{"compound": "Al₂GaIn₅N₈", "space_group": "Cm", "method": "DFT (r2SCAN)", "unit cell volume [Å³]": 436.5, "number of atoms in the cell": 32}
{"compound": "SrTeF₆", "space_group": "I4̄", "method": "DFT (r2SCAN)", "volume of the conventional unit cell [Å³]": 1317, "number of formula units Z": 8, "volume per atom [Å³]": 20.58}
{"compound": "MgPbSSe", "space_group": "Pmm2", "method": "PET-OMat-S (machine-learned potential)", "unit-cell volume [Å³]": 106.7, "number of atoms in the cell": 4}
{"compound": "stannite Cu2ZnSiS4", "space_group": "I-42m", "method": "DFT (r2SCAN)", "cell volume V (16 atoms) [Å³]": 286.2}
{"compound": "Au2SbAsTe2", "space_group": "Cc", "method": "r2SCAN+rVV10", "cell volume [Å³]": 624.5, "number of atoms in the cell": 24}
{"compound": "ZnCd₄S₅", "space_group": "R3m", "method": "hybrid DFT (HSE06)", "cell volume (hexagonal axes) [Å³]": 731.1, "number of formula units Z": 3}
{"compound": "wurtzite GaP", "space_group": "P63mc", "method": "DFT (PBE)", "volume of the conventional unit cell (Z = 2) [Å³]": 83.36}
{"compound": "Sr3Lu2O5Te", "space_group": "P4/mmm", "method": "MACE-MPA-0 (machine-learned potential)", "unit cell volume [Å³]": 210.9, "number of formula units Z": 1}
{"compound": "PtNiBa₂O₆", "space_group": "Fm3̄m", "method": "r2SCAN+U", "conventional cell volume [Å³]": 524.8, "number of atoms in the cell": 40, "volume per atom [Å³]": 13.12}
{"compound": "TaAs", "space_group": "P6₃mc", "method": "rev-vdW-DF2", "volume of the unit cell (Z = 2) [Å³]": 74.68}
{"compound": "L21 SnZrNi₂", "method": "AM05", "unit-cell volume [Å³]": 240.8, "number of formula units Z": 4, "volume per atom [Å³]": 15.05}
{"compound": "Cd₂Hg₂STe₃", "space_group": "Pmmm", "method": "GAM", "unit cell volume (8 atoms) [Å³]": 240.3, "volume per atom [Å³]": 30.03}
{"compound": "Ti4CdCu", "space_group": "Cmmm", "method": "PET-MAD-S 1.6 (machine-learned potential)", "unit cell volume (Z = 2) [Å³]": 200.5, "volume per atom [Å³]": 16.71}
{"compound": "Pb2AlBiO6", "space_group": "Fm-3m", "method": "SevenNet-l3i5 (machine-learned potential)", "volume of the unit cell [Å³]": 531.3, "number of formula units Z": 4}
{"compound": "GeS", "space_group": "P4₂/n", "method": "r2SCAN+rVV10", "conventional cell volume [Å³]": 350.1, "number of formula units Z": 8}
{"compound": "CBr4", "space_group": "C2/c", "method": "r2SCAN+D3(BJ)", "cell volume V (20 atoms) [Å³]": 595.7, "volume per atom [Å³]": 29.79}
{"compound": "Mo₃S₄Se₂", "space_group": "P3m1", "method": "DFT (LDA)", "volume of the unit cell (Z = 1) [Å³]": 157.6}
{"compound": "K2Ti(BO3)2", "space_group": "R-3m", "method": "DFT (r2SCAN)", "cell volume (hexagonal axes, Z = 3) [Å³]": 389.7}
{"compound": "ScAg₂NaCl₆", "space_group": "R3̄", "method": "hybrid DFT (HSE06)", "cell volume (hexagonal axes) [Å³]": 738.6, "number of formula units Z": 3}
{"compound": "trigonal Se", "space_group": "P3₂21", "method": "r2SCAN+D3(BJ)", "volume of the conventional unit cell (3 atoms) [Å³]": 81.03}
{"compound": "Cu4Mo5O17", "space_group": "P-1", "method": "HSEsol", "volume of the unit cell [Å³]": 617.8, "number of formula units Z": 2}
{"compound": "CaScPt2", "space_group": "Amm2", "method": "r2SCAN+SOC", "unit cell volume [Å³]": 163.6, "number of formula units Z": 2}
{"compound": "InAu₂Sc₃", "space_group": "P4/mmm", "method": "DFT (r2SCAN)", "conventional cell volume [Å³]": 122.8, "number of atoms in the cell": 6, "volume per atom [Å³]": 20.47}
{"compound": "AlAuCu₂", "space_group": "Fm3̄m", "method": "DFT (PBE)", "conventional cell volume [Å³]": 226.2, "number of formula units Z": 4}